Simulation summary

crystal & space group & case & functional & remark & result \\
\hline
MgIn2S2Te2 & C2 & - & mBEEF & doubtful & direction-averaged hole mass m_h (harmonic mean) 0.445 m0 \\
TaS2H & R3m & - & r2SCAN+D3(BJ) & - & direction-averaged hole mass m_h (harmonic mean) 0.869 m0 \\
Y2S2Se & Immm & - & optB88-vdW & - & direction-averaged hole mass m_h (harmonic mean) 0.664 m0 \\
K2Be2PAs & P-6m2 & - & LDA & - & direction-averaged hole mass m_h (harmonic mean) 0.354 m0 \\
defect chalcopyrite HgIn2Te4 & I-4 & - & r²SCAN & - & direction-averaged hole mass m_h (harmonic mean) 0.206 m0 \\
gamma-InSe & R3m & sheet, 3 layers & SCAN+rVV10 & - & direction-averaged hole mass m_h (harmonic mean) 3.282 m0 \\
Pb2SeBr2 & R-3m & [1-100] axis strained uniaxially by -1.2% & r2SCAN+rVV10 & - & direction-averaged hole mass m_h (harmonic mean) 0.524 m0; E(ε) − E(0) 0.519 meV/atom; σ (uniaxial, tension positive) -0.402 GPa \\
K2ScSbTe2S2 & P2/m & - & PBEsol & - & direction-averaged hole mass m_h (harmonic mean) 0.377 m0; shear modulus (VRH average) 21.81 GPa; Young's modulus E in the Hill approximation 54.28 GPa; highest Gamma-point phonon wavenumber of the calculated cell 251.8 cm⁻¹; Poisson's ratio (Hill) 0.244; aggregate compressional wave velocity V_P 3.993 km s⁻¹ \\